Calculated properties

Within HSE06, interstitial N in amorphous La2O3 (mean over sites) (remark: this method missed its lab check; a learned potential made the glass; only 2 of 5 sites gave a value) is found to have a vertical transition level (+1 → 0) relative to the valence band maximum of 3.88 eV and a vertical CTL (+1 → 0) depth from the CBM of 0.81 eV.
Within HSE06, Mo_Hf in O0.4545Hf0.1818Si0.1818N0.1818 glass (averaged over sites) (remark: this method missed its lab check in oxides; a learned potential made the glass) is found to have a vertical transition level (+2 → +1) relative to the valence band maximum of 2.18 eV, a vertical CTL (+2 → +1) depth from the CBM of 2.21 eV, a vertical transition level (+1 → 0) relative to the valence band maximum of 2.95 eV, a vertical CTL (+1 → 0) depth from the CBM of 1.43 eV, a vertical transition level (0 → +1) relative to the valence band maximum of 0.77 eV and a vertical CTL (0 → +1) depth from the CBM of 3.62 eV.
Ga_Hf in O0.6667Hf0.3333 glass (averaged over sites) was studied in HSE06 (remark: this method missed its lab check; a learned potential made the glass), where its vertical transition level (0 → -1) relative to the valence band maximum equals 2.82 eV, its vertical CTL (0 → -1) depth from the CBM equals 2.80 eV, its vertical transition level (-2 → -1) relative to the valence band maximum equals 2.98 eV, its vertical CTL (-2 → -1) depth from the CBM equals 2.65 eV, its vertical transition level (-2 → -3) relative to the valence band maximum equals 5.46 eV and its vertical CTL (-2 → -3) depth from the CBM equals 0.17 eV.
Ta_Nb in O0.7143Nb0.2857 glass (averaged over sites) was studied in HSE06 (remark: this method missed its lab check; a learned potential made the glass), where its vertical transition level (+1 → 0) relative to the valence band maximum equals 2.73 eV and its vertical CTL (+1 → 0) depth from the CBM equals 1.59 eV.
Within HSE06, Mg_In in O0.6In0.4 glass (averaged over sites) (remark: this method missed its lab check; a learned potential made the glass; often inside a band) is found to have a vertical transition level (0 → -1) relative to the valence band maximum of 2.55 eV and a vertical CTL (0 → -1) depth from the CBM of -0.44 eV.
C_i in O0.6Sc0.4 glass (averaged over sites) was studied in HSE06 (remark: this method missed its lab check; a learned potential made the glass), where its vertical transition level (+1 → +2) relative to the valence band maximum equals 1.94 eV, its vertical CTL (+1 → +2) depth from the CBM equals 3.54 eV, its vertical transition level (+1 → 0) relative to the valence band maximum equals 5.02 eV, its vertical CTL (+1 → 0) depth from the CBM equals 0.47 eV, its vertical transition level (0 → +1) relative to the valence band maximum equals 1.87 eV and its vertical CTL (0 → +1) depth from the CBM equals 3.61 eV.
Within HSE06, C_N in Al0.4286O0.4286N0.1429 glass (averaged over sites) (remark: this method missed its lab check in oxides; a learned potential made the glass; often inside a band) is found to have a vertical transition level (+1 → +2) relative to the valence band maximum of -0.35 eV and a vertical CTL (+1 → +2) depth from the CBM of 4.90 eV.
H_O in O0.6364La0.1818Hf0.1818 glass (averaged over sites) was studied in HSE06 (remark: this method missed its lab check; a learned potential made the glass; only 2 of 6 sites gave a value), where its vertical transition level (0 → +1) relative to the valence band maximum equals 3.56 eV, its vertical CTL (0 → +1) depth from the CBM equals 1.84 eV, its vertical transition level (-1 → 0) relative to the valence band maximum equals 3.48 eV and its vertical CTL (-1 → 0) depth from the CBM equals 1.91 eV.
Pt_Si in O0.6364La0.1818Si0.1818 glass (averaged over sites) was studied in HSE06 (remark: this method missed its lab check; a learned potential made the glass), where its vertical transition level (-3 → -4) relative to the valence band maximum equals 5.28 eV, its vertical CTL (-3 → -4) depth from the CBM equals 0.55 eV, its vertical transition level (-4 → -3) relative to the valence band maximum equals 2.16 eV and its vertical CTL (-4 → -3) depth from the CBM equals 3.68 eV.
Within HSE06, Ce_Si in O0.6667Si0.3333 glass (averaged over sites) (remark: this method missed its lab check; a learned potential made the glass; HSE06 spreads holes too much in silica) is found to have a vertical transition level (+1 → 0) relative to the valence band maximum of 2.47 eV, a vertical CTL (+1 → 0) depth from the CBM of 5.02 eV, a vertical transition level (0 → -1) relative to the valence band maximum of 5.93 eV, a vertical CTL (0 → -1) depth from the CBM of 1.56 eV, a vertical transition level (-1 → 0) relative to the valence band maximum of 3.29 eV and a vertical CTL (-1 → 0) depth from the CBM of 4.21 eV.
Pt on Zr's site in amorphous ZrO2 (mean over sites) was studied in HSE06 (remark: this method missed its lab check; a learned potential made the glass), where its vertical transition level (+1 → 0) relative to the valence band maximum equals 1.98 eV, its vertical CTL (+1 → 0) depth from the CBM equals 3.23 eV, its vertical transition level (0 → +1) relative to the valence band maximum equals 0.16 eV, its vertical CTL (0 → +1) depth from the CBM equals 5.06 eV, its vertical transition level (0 → -1) relative to the valence band maximum equals 4.59 eV and its vertical CTL (0 → -1) depth from the CBM equals 0.62 eV.
Sn_In in O0.5714In0.1429Ga0.1429Zn0.1429 glass (averaged over sites) was studied in HSE06 (remark: this method missed its lab check; a learned potential made the glass), where its vertical transition level (-1 → 0) relative to the valence band maximum equals 1.34 eV and its vertical CTL (-1 → 0) depth from the CBM equals 1.35 eV.
Nb on Ti's site in amorphous TiO2 (mean over sites) was studied in HSE06 (remark: this method missed its lab check; a learned potential made the glass; only 3 of 6 sites gave a value), where its vertical transition level (0 → +1) relative to the valence band maximum equals 2.80 eV and its vertical CTL (0 → +1) depth from the CBM equals 1.44 eV.
Within HSE06, Ga_Al in O0.625Al0.25Hf0.125 glass (averaged over sites) (remark: this method missed its lab check; a learned potential made the glass; only 2 of 6 sites gave a value) is found to have a vertical transition level (+1 → 0) relative to the valence band maximum of 2.16 eV and a vertical CTL (+1 → 0) depth from the CBM of 3.55 eV.
Within HSE06, Y_Al in O0.625Al0.25Si0.125 glass (averaged over sites) (remark: this method missed its lab check; a learned potential made the glass; HSE06 spreads holes too much in silica; only 1 of 6 sites gave a value) is found to have a vertical transition level (0 → +1) relative to the valence band maximum of -0.43 eV, a vertical CTL (0 → +1) depth from the CBM of 6.33 eV, a vertical transition level (-1 → 0) relative to the valence band maximum of 4.60 eV and a vertical CTL (-1 → 0) depth from the CBM of 1.15 eV.
Ta on Hf's site in amorphous HfSiO4 (mean over sites) was studied in HSE06 (remark: this method missed its lab check; a learned potential made the glass; only 3 of 6 sites gave a value; often inside a band), where its vertical transition level (0 → -1) relative to the valence band maximum equals 6.10 eV and its vertical CTL (0 → -1) depth from the CBM equals -0.16 eV.
Pd_Si in N-Si glass (42.9 at.% Si, balance N) (averaged over sites) was studied in HSE06 (remark: this method missed its lab check in oxides; a learned potential made the glass), where its vertical transition level (0 → -1) relative to the valence band maximum equals 2.19 eV, its vertical CTL (0 → -1) depth from the CBM equals 2.02 eV, its vertical transition level (-1 → 0) relative to the valence band maximum equals 0.39 eV, its vertical CTL (-1 → 0) depth from the CBM equals 3.84 eV, its vertical transition level (-1 → -2) relative to the valence band maximum equals 2.72 eV and its vertical CTL (-1 → -2) depth from the CBM equals 1.49 eV.
Fe_Ta in O0.7143Ta0.2857 glass (averaged over sites) was studied in HSE06 (remark: this method missed its lab check; a learned potential made the glass; only 3 of 6 sites gave a value), where its vertical transition level (-1 → 0) relative to the valence band maximum equals 0.34 eV and its vertical CTL (-1 → 0) depth from the CBM equals 4.59 eV.